First-principles data

Cu6InO8 (space group Fm-3m) by MACE-MPA-0 (machine-learned potential) => volume of the unit cell (60 atoms) 806.1 Å³
Be3HgZn3S7 (space group R3m, #160) by PET-OMat-S (machine-learned potential) => volume of the unit cell (hexagonal axes, Z = 3) 775.9 Å³
HfZr2CN2 (space group P3m1, #156) by GGA-PBEsol => volume of the unit cell (Z = 1) 71.86 Å³, volume per atom 11.98 Å³
Li2C2N2SeS (space group P1, #1) by HSE => volume of the unit cell 177.7 Å³, number of formula units Z 1
CaCuP (space group P6_3/mmc, #194) by GGA-PBEsol (remark: doubtful: the cell may not be fully relaxed) => volume of the unit cell 107.0 Å³, number of formula units Z 2
CsAlCl4 (space group I4/mcm, #140) by r²SCAN+rVV10 => volume of the unit cell (24 atoms) 805.0 Å³, volume per atom 33.54 Å³
Sc3Ga2N5 (space group C2/m) by GGA-PBEsol => volume of the unit cell 210.9 Å³, number of formula units Z 2, volume per atom 10.55 Å³
Ti3Cu4Si4 (space group Immm, #71) by PET-OMAD-S (machine-learned potential) => volume of the unit cell (Z = 2) 293.8 Å³, volume per atom 13.35 Å³
Fe4As2O9 (space group Pbam) by r²SCAN+U => volume of the unit cell (30 atoms) 386.7 Å³, volume per atom 12.89 Å³
Tl2TaCl6 (space group P-3m1) by LDA => volume of the unit cell (9 atoms) 214.1 Å³
BaPdGa2Ge (space group I4mm, #107) by r²SCAN => volume of the unit cell 218.4 Å³, number of formula units Z 2
SmIO5 (space group C2/c, #15) by r²SCAN => volume of the unit cell 400.7 Å³, number of formula units Z 4, volume per atom 14.31 Å³
SrCa3As2H2 (space group Fmmm, #69) by GGA-PBE => volume of the unit cell 755.9 Å³, number of atoms in the cell 32
MgBe2N2 (space group P-3m1) by r²SCAN+rVV10 => volume of the unit cell (Z = 1) 37.70 Å³
KNa4CrO4 (space group Pmn2_1, #31) by PBE+U => volume of the unit cell 307.8 Å³, number of formula units Z 2
Ag2Au2TeSe (space group Amm2, #38) by PW91 (remark: doubtful: it relaxed to a cell whose proportions differ from the given one's by over 8%) => volume of the unit cell 301.5 Å³, number of formula units Z 2
WMo5N3 (space group P3m1, #156) by r²SCAN+SOC => volume of the unit cell 107.7 Å³, number of formula units Z 1, volume per atom 11.97 Å³
PrAg16Ga8Al7Se32 (space group P1, #1) by HSEsol => volume of the unit cell 1567 Å³, number of formula units Z 1, volume per atom 24.48 Å³
LuGa3SiGe3O14 (space group C2/m, #12) by r²SCAN => volume of the unit cell (Z = 2) 425.8 Å³
BaI2O6 (space group C2/c, #15) by r²SCAN => volume of the unit cell (Z = 4) 672.5 Å³, volume per atom 18.68 Å³
chalcopyrite AgGaTe2 by HISS => volume of the unit cell 486.9 Å³, number of atoms in the cell 16, volume per atom 30.43 Å³
AlGaP2 (space group P-4m2, #115) by GFN1-xTB (tight binding) => volume of the unit cell 87.67 Å³, number of formula units Z 1, volume per atom 21.92 Å³
LiCa2ICl4 (space group P-1, #2) by r²SCAN+rVV10 => volume of the unit cell 472.8 Å³, number of atoms in the cell 16
FrLi3S2 (space group P-3m1, #164) by r²SCAN => volume of the unit cell 197.8 Å³, number of atoms in the cell 6